DFT results

BaCaRu2O6 (Fm-3m) by PBE => unit cell volume (40 atoms) 504.5 Å³
InYAuAg intermetallic (F4̄3m) by PBEsol => unit-cell volume (16 atoms) 324.9 Å³
In₂CrS₄ (indium chromium sulfide) (Imma) by r2SCAN => cell volume 611.2 Å³, number of atoms in the cell 28
ordered V₂Ga₀.₅Al₀.₅N (P6̄m2) by r2SCAN => volume of the conventional unit cell (8 atoms) 93.12 Å³, volume per atom 11.64 Å³
TaW₃ intermetallic (Cmmm) by r2SCAN => unit cell volume (8 atoms) 130.7 Å³
ThFeC (thorium iron carbide) (P4₂/mmc) by r2SCAN => unit-cell volume (Z = 2) 104.2 Å³, volume per atom 17.36 Å³
Zr19VSb12N3Te (P312) by r2SCAN => unit cell volume 738.7 Å³, number of atoms in the cell 36, volume per atom 20.52 Å³
Ti4FeIr2Cu (R-3m) by MACE-MPA-0 (machine-learned potential) => unit cell volume (hexagonal axes, 24 atoms) 350.2 Å³